Calculated properties

Task: estimate the r2SCAN+rVV10 result for tetragonal Cr1 Cs4 S4 (P4₂/nmc).
Answer: m_e* (∥ ab) 4.5 m₀ and electron m* (∥ c) 12 m₀

Task: estimate the r2SCAN result for rhombohedral In1 O6 Y3 (R3̄).
Answer: m_e* (∥ ab) 0.46 m₀ and electron m* (∥ c) 0.53 m₀

Task: estimate the r2SCAN+rVV10 result for orthorhombic SnSe (Pnma).
Answer: electron mass parallel to the b-axis 0.17 m₀, electron m* (∥ c) 0.19 m₀ and electron effective mass along a 0.50 m₀

Task: estimate the r2SCAN result for Ac(CN2)F (P21/m).
Answer: effective electron mass at 3° to the a direction 0.86 m₀, electron mass parallel to the b-axis 0.90 m₀ and m_e* at 3° from the ab-plane normal 1.1 m₀

Task: estimate the r2SCAN result for rhombohedral O3 Si1 Sr1 (R3̄c).
Answer: m_e* (∥ ab) 0.50 m₀ and electron m* (∥ c) 0.45 m₀

Task: estimate the r2SCAN result for tetragonal Ca1 Cu2 La2 O6 (I4/mmm).
Answer: m_e* (∥ ab) 0.87 m₀

Task: estimate the r2SCAN result for FeP3 (P-1).
Answer: electron mass in a direction 11° away from the perpendicular to the b–c plane 1.0 m₀, m_e* at 27° from the (010) plane normal 1.7 m₀ and effective electron mass at 18° to the c direction 4.0 m₀

Q: What does r2SCAN give for rhombohedral Ag1 Cr1 Se2 (R3̄m)?
A: The m_e* (∥ ab) is 0.53 m₀ and the electron m* (∥ c) is 1.3 m₀.

Task: estimate the r2SCAN result for monoclinic Ca1 O6 Si2 Zn1 (C2/c).
Answer: m_e* at 8° from the ab-plane normal 0.45 m₀, electron mass parallel to the b-axis 0.52 m₀ and effective electron mass at 8° to the a direction 0.55 m₀

Task: estimate the r2SCAN+rVV10 result for monoclinic Ba1 Ge1 Se3 (C2/m).
Answer: effective electron mass at 14° to the a direction 0.53 m₀, m_e* at 14° from the ab-plane normal 0.95 m₀ and electron mass parallel to the b-axis 1.0 m₀

Task: estimate the r2SCAN+rVV10 result for Ca3PbSe4 (Cmmm).
Answer: electron m* (∥ c) 0.35 m₀, electron effective mass along a 0.37 m₀ and electron mass parallel to the b-axis 1.2 m₀

Task: estimate the r2SCAN result for tetragonal O8 Pb1 Zr3 (I4̄2m).
Answer: m_e* (∥ ab) 1.1 m₀ and electron m* (∥ c) 0.98 m₀

Task: estimate the r2SCAN+rVV10 result for tetragonal Cl6 Na2 Pa1 (P4₂/mnm).
Answer: m_e* (∥ ab) 21 m₀

Q: What does r2SCAN+rVV10 give for rhombohedral Ba1 Cl1 N1 Sr1 (R3̄m)?
A: The m_e* (∥ ab) is 0.56 m₀ and the electron m* (∥ c) is 0.60 m₀.

Task: estimate the r2SCAN result for trigonal Gd6 S14 Si2 Zn1 (P3).
Answer: m_e* (∥ ab) 1.6 m₀ and electron m* (∥ c) 1.1 m₀

Task: estimate the r2SCAN+rVV10 result for monoclinic Ce2 Np1 Rb3 S6 (C2/m).
Answer: electron mass parallel to the b-axis 0.78 m₀, m_e* at 16° from [101] 0.79 m₀ and m_e* at 11° from [101̄] 0.81 m₀